Mg2Pb (Fm-3m): calculated and measured properties

Thermal expansion at 300 K. Experiment gives 21.5 10⁻⁶/K (298 K). Calculations give 19.15 10⁻⁶/K with PBEsol and 25.38 10⁻⁶/K with PET-OMAD-S (machine-learned potential).

C11. Experiment gives 71.7 GPa. Calculations give 74.7 GPa with B3LYP, 75.24 GPa with r²SCAN, 79.2 GPa with PBE0, 65.37 GPa with PBEsol, 83.3 GPa with r2SCAN+D3, 66.26 GPa with PET-OMAD-S (machine-learned potential), 63.2 GPa with optB88-vdW, 42.3 GPa with vdW-DF2, 54.3 GPa with PBE, 32.11 GPa with CHGNet 0.3.0 (machine-learned potential), 64.9 GPa with LAK, 77.7 GPa with HSE06, 68.3 GPa with MS2 and 72.43 GPa with LDA.

Young's modulus. Measurements give 68.2 GPa. Calculations give 2.5 GPa with CHGNet 0.3.0 (machine-learned potential), 48.07 GPa with PBE, 79.7 GPa with r2SCAN+rVV10, 52.3 GPa with BEEF-vdW, 70.8 GPa with B3LYP, 75.5 GPa with OFR2, 77 GPa with PBE0, 59.3 GPa with vdW-DF3-opt2, 57.18 GPa with PBEsol, 78 GPa with r²SCAN, 79.68 GPa with r2SCAN+D3(BJ), 71.8 GPa with SCAN, 60.5 GPa with optB88-vdW and 61.5 GPa with optB86b-vdW.

Heat capacity at 300 K. Measurements give 72.43 J/(mol K) (heat capacity, 300 K). Calculations give 73.44 J/(K mol Mg2Pb) with PBEsol and 74.73 J/(K mol Mg2Pb) with PET-OMAD-S (machine-learned potential).